First-principles data

Pt2CeGe2 in P4/nmm was studied in r²SCAN, where its energy above the hull (EAH) equals 11 meV per atom, its cohesive energy (E_coh) equals 5.61 eV per atom, its DOS(E_F) equals 0.59 per eV per atom, its band value of the electronic specific heat coefficient equals 7.00 mJ/(mol K²) and its density equals 11.75 g/cm3.
Within PBEsol+DMFT, Co3Cr(111) surface in Pm-3m (thickness t = 8.0 Å) is found to have a coefficient of the T-linear term in the electronic heat capacity of 22.980 mJ/(mol K²).
PdFe4Ti in F-43m was studied in PBEsol+DMFT, where its coefficient of the T-linear term in the electronic heat capacity equals 175.38 mJ/(mol K²).
La2B4O9 in P-1 was studied in r²SCAN, where its vibrational entropy at 50 K equals 10 J/(mol K), its vibrational entropy at 100 K equals 44 J/(mol K), its vibrational entropy at 200 K equals 123 J/(mol K), its vibrational entropy at 298 K equals 198 J/(mol K), its vibrational entropy at 600 K equals 386 J/(mol K) and its vibrational entropy at 1000 K equals 555 J/(mol K).
beta-Cu4Ti(001) surface (thickness t = 6.4 Å) was studied in PBEsol+DMFT, where its coefficient of the T-linear term in the electronic heat capacity equals 5.635 mJ/(mol K²).
a-Si19C50H31 (at.%, ρ = 1.668 g/cm³) was studied in r²SCAN+rVV10 (remark: a learned potential made the glass), where its lattice vibrational entropy at 300 K equals 1.117 k_B per atom and its zero-point energy (ZPE) equals 177 meV per atom.
Within PBEsol, chalcopyrite CuInS2 in I-42d is found to have a mean linear expansion coefficient α at 300 K of 6.891 ×10⁻⁶ K⁻¹, an average Grüneisen parameter at 300 K of 0.852, a constant-pressure heat capacity at 300 K of 91.92 J/(mol K) and an entropy at 298.15 K of 132.52 J/(mol K).
Al3Ti2Zr2 in Cmmm was studied in PBEsol+DMFT, where its coefficient of the T-linear term in the electronic heat capacity equals 12.628 mJ/(mol K²).
Pd4VTa in C2/m was studied in r²SCAN, where its energy above the hull (EAH) equals 15 meV per atom, its cohesive energy (E_coh) equals 5.23 eV per atom, its DOS(E_F) equals 0.44 per eV per atom, its band value of the electronic specific heat coefficient equals 6.18 mJ/(mol K²), its density equals 12.08 g/cm3 and its formation enthalpy with spin-orbit coupling equals -0.393 eV per atom.
Within PBEsol+DMFT, CuSe in I4/m is found to have a coefficient of the T-linear term in the electronic heat capacity of 1.506 mJ/(mol K²).
Within PBEsol+DMFT, NbTaSr2O6 in Fm-3m is found to have a coefficient of the T-linear term in the electronic heat capacity of 8.12 mJ/(mol K²).
Co73Nb16Si11 metallic glass was studied in r²SCAN (remark: a learned potential made the glass), where its lattice vibrational entropy at 300 K equals 3.52 k_B per atom and its zero-point energy (ZPE) equals 37.7 meV per atom.
Within PBEsol+DMFT, FeMn3B3C in Pm is found to have a coefficient of the T-linear term in the electronic heat capacity of 55.632 mJ/(mol K²).
Within r²SCAN, NiP4 in C2/m is found to have an energy above the hull (EAH) of 88 meV per atom, a cohesive energy (E_coh) of 3.82 eV per atom, a DOS(E_F) of 0.52 per eV per atom, a band value of the electronic specific heat coefficient of 6.10 mJ/(mol K²) and a density of 3.91 g/cm3.
Within r²SCAN, Co9LaGe4 in I4/mcm is found to have an energy above the hull (EAH) of 25 meV per atom, a cohesive energy (E_coh) of 4.62 eV per atom, a DOS(E_F) of 0.61 per eV per atom, a band value of the electronic specific heat coefficient of 20.2 mJ/(mol K²) and a density of 8.52 g/cm3.
a-Si0.72Ba0.28O0.86N0.573 was studied in r²SCAN+rVV10 (remark: a learned potential made the glass), where its lattice vibrational entropy at 300 K equals 2.04 k_B per atom and its zero-point energy (ZPE) equals 92.7 meV per atom.